Computed values

r2SCAN predicts that AlSiCN (Pmn21) has a conventional cell volume of 83.12 Å³ and a number of formula units Z of 2.
r2SCAN gives Bi12GaO20 (I23) a unit-cell volume of 1039 Å³ and a number of formula units Z of 2.
r2SCAN gives TaNb2C2 (#166) a unit-cell volume (hexagonal axes) of 193.4 Å³ and a number of formula units Z of 3.
PBEsol gives SrAlPd2Ga (I-4m2) a cell volume V (10 atoms) of 197.3 Å³.
r2SCAN+U predicts that CdNpVO6 (C2/c) has a unit cell volume (Z = 4) of 514.1 Å³.
r2SCAN gives Tl8Al4Si2Te3Se11 (P1) a volume of the unit cell of 873.3 Å³ and a number of atoms in the cell of 28.
r2SCAN+rVV10 gives Sr4Pt3P (#25) a conventional cell volume of 210.8 Å³, a number of formula units Z of 1 and a volume per atom of 26.35 Å³.
r2SCAN+U predicts that Ca2MnHfO6 (#14) has a cell volume of 229.8 Å³ and a number of atoms in the cell of 20.
PBE gives InGaPAs (#156) a conventional cell volume of 201.1 Å³, a number of atoms in the cell of 8 and a volume per atom of 25.14 Å³.
mBEEF gives Ti2MoAl (#123) a cell volume V (Z = 1) of 63.26 Å³.
r2SCAN+U gives CuBe2CrO4 (R-3m) a unit cell volume (hexagonal axes) of 208.8 Å³ and a number of formula units Z of 3.
PBEsol predicts that FeCoO2 (#166) has a unit cell volume (hexagonal axes, Z = 3) of 111.1 Å³.
PBEsol gives ScYSe3 (#11) a conventional cell volume of 256.7 Å³ and a number of atoms in the cell of 10.
PET-MAD-S 1.6 (machine-learned potential) gives ordered SnS0.2Se0.8 (#12) a volume of the unit cell (20 atoms) of 537.3 Å³.
LDA gives SrLaPt2P2 (#164) a conventional cell volume of 123.9 Å³ and a number of atoms in the cell of 6.
r2SCAN gives In4BiN3 (#215) a conventional cell volume (8 atoms) of 160.7 Å³ and a volume per atom of 20.09 Å³.